## AgZn2GaSe4 (I-42m)
a search for surface states (r2SCAN) results
remark: may differ on a face or cut of like energy
theoretical band gap narrowing due to unoccupied surface states: 0.00 eV
theoretical band gap narrowing due to occupied surface states: 0.00 eV
theoretical total extent of surface states into the band gap: 0.00 eV